Simulation summary

BaMgZnGa2 in F222 / MACE-MPA-0 (machine-learned potential) / atomic volume: 24.5 Å³ per atom
BaSr2Ca3 in P4/mmm, point defect N_i^0, 24 atoms per supercell / r2SCAN+SOC / D(E) averaged from about 0.4 eV below to about 0.4 eV above E_F: 1.282 states/eV per atom